Zr2FeS4 (No. 8) (at 300 K) was studied in r2SCAN, where its frequency at 50% cumulative lattice thermal conductivity equals 54 cm-1 and its frequency at 90% cumulative lattice thermal conductivity equals 102 cm-1.
CdHg2Te2S (No. 36) (at 300 K) was studied in r2SCAN+rVV10, where its frequency at 50% cumulative lattice thermal conductivity equals 27 cm-1 and its frequency at 90% cumulative lattice thermal conductivity equals 78 cm-1.
MnP2S6 (C2) (at 600 K) was studied in r2SCAN+rVV10, where its frequency at 50% cumulative lattice thermal conductivity equals 55 cm-1 and its frequency at 90% cumulative lattice thermal conductivity equals 121 cm-1.
Ru4MgSr10O20 (No. 87) (at 600 K) was studied in r2SCAN, where its frequency at 50% cumulative lattice thermal conductivity equals 61 cm-1 and its frequency at 90% cumulative lattice thermal conductivity equals 313 cm-1.
Ba6SrZrB6O18 (No. 148) (at 300 K) was studied in r2SCAN, where its frequency at 50% cumulative lattice thermal conductivity equals 40 cm-1 and its frequency at 90% cumulative lattice thermal conductivity equals 115 cm-1.
ZrGeO4 (zirconium germanate) (No. 141) (at 600 K) was studied in r2SCAN, where its frequency at 50% cumulative lattice thermal conductivity equals 99 cm-1 and its frequency at 90% cumulative lattice thermal conductivity equals 273 cm-1.
Within r2SCAN, Na2CN2 (disodium cyanamide) (No. 12) (at 300 K) is found to have a frequency at 50% cumulative lattice thermal conductivity of 121 cm-1 and a frequency at 90% cumulative lattice thermal conductivity of 208 cm-1.
Within r2SCAN+U, CoNiZnF6 (No. 163) (at 300 K) is found to have a frequency at 50% cumulative lattice thermal conductivity of 68 cm-1 and a frequency at 90% cumulative lattice thermal conductivity of 189 cm-1.
Within r2SCAN, ordered MgSe0.75S0.25 (No. 221) (at 300 K) is found to have a frequency at 50% cumulative lattice thermal conductivity of 43 cm-1 and a frequency at 90% cumulative lattice thermal conductivity of 111 cm-1.
Within r2SCAN, Ba3P3N7 (No. 13) (at 600 K) is found to have a frequency at 50% cumulative lattice thermal conductivity of 52 cm-1 and a frequency at 90% cumulative lattice thermal conductivity of 510 cm-1.
PbCaSr (No. 62) (at 600 K) was studied in r2SCAN, where its frequency at 50% cumulative lattice thermal conductivity equals 33 cm-1 and its frequency at 90% cumulative lattice thermal conductivity equals 64 cm-1.
Within r2SCAN, VMn2S4 (No. 2) (at 300 K) is found to have a frequency at 50% cumulative lattice thermal conductivity of 60 cm-1 and a frequency at 90% cumulative lattice thermal conductivity of 143 cm-1.